Simulation summary

## layered perovskite strontium pyroniobate (space group #36)
r²SCAN results
remark: signs depend on the cell's orientation
ionic Pockels coefficient r33: -20.4 pm/V
ionic Pockels coefficient r51: -15.3 pm/V
ionic Pockels coefficient r13: -8.22 pm/V
ionic Pockels coefficient r23: -7.25 pm/V
ionic Pockels coefficient r42: -2.53 pm/V

## MgCd4S5 (space group I-4)
r2SCAN and r2SCAN+rVV10 results
remark: signs depend on the cell's orientation
ionic Pockels coefficient r41: -0.74 pm/V
ionic Pockels coefficient r63: -0.70 pm/V
ionic Pockels coefficient r51: -0.55 pm/V
ionic Pockels coefficient r13: -0.53 pm/V

## YKSiS₄ (space group #4)
r²SCAN results
remark: signs depend on the cell's orientation
ionic Pockels coefficient r22: -1.39 pm/V
ionic Pockels coefficient r32: 0.36 pm/V
ionic Pockels coefficient r52: -0.58 pm/V
ionic Pockels coefficient r12: 0.32 pm/V
ionic Pockels coefficient r43: 0.15 pm/V
ionic Pockels coefficient r61: -0.02 pm/V

## Cd3ZnS4 (space group P-43m)
r²SCAN results
remark: signs depend on the cell's orientation
ionic Pockels coefficient r41: -1.06 pm/V